At the r²SCAN+D3(BJ) level, triclinic lithium tantalate (LiTaO3) in P-1, triclinic shows a unit cell volume of 120.3 Å³ and a number of atoms in the cell of 10.
According to PBEsol, 9R-zinc sulfide in R3m, rhombohedral has a unit cell volume (hexagonal axes, 18 atoms) of 346.4 Å³ and a volume per atom of 19.25 Å³.